First-principles data

According to PBEsol, tetragonal MnCo₅ (P4/mmm) (remark: doubtful) has a volume of the conventional unit cell of 61.66 Å³ and a number of atoms in the cell of 6. At the r2SCAN level, triclinic Bi₄V₂O₁₁ (P1̄) shows a volume of the conventional unit cell of 249.4 Å³, a number of atoms in the cell of 17 and a volume per atom of 14.67 Å³. At the LDA level, K2TaVS6 (P4/mmm) shows a volume of the conventional unit cell (10 atoms) of 205.4 Å³. According to vdW-DF2, hexagonal RhCo₆Pd (P6̄m2) has a volume of the conventional unit cell (8 atoms) of 103.1 Å³. At the PBEsol level, ScGe2SbTe5 (Cm) shows a volume of the conventional unit cell of 523.1 Å³ and a number of formula units Z of 2. At the r²SCAN+rVV10 level, rhombohedral Pb₂GeI₆ (R3̄m) shows a volume of the conventional unit cell (hexagonal axes, Z = 3) of 1078 Å³ and a volume per atom of 39.92 Å³. At the r²SCAN+rVV10 level, hexagonal La₆AuTe₂ (P6̄2m) shows a volume of the conventional unit cell of 283.9 Å³ and a number of formula units Z of 1. At the r2SCAN level, orthorhombic Ba₂Pd₂Cu (Immm) shows a volume of the conventional unit cell (Z = 2) of 255.3 Å³. According to r2SCAN, tetragonal NiAlIO₆ (P4₂nm) has a volume of the conventional unit cell of 180.0 Å³ and a number of atoms in the cell of 18. At the r²SCAN+D3(BJ)-ATM level, tetragonal chalcocite (Cu₂S) shows a volume of the conventional unit cell of 172.2 Å³, a number of formula units Z of 4 and a volume per atom of 14.35 Å³. According to HSE12, B2 AuMg has a volume of the conventional unit cell (Z = 1) of 35.36 Å³. At the LDA level, Ga2Al2N3P (Cm) shows a volume of the conventional unit cell of 204.1 Å³ and a number of formula units Z of 2.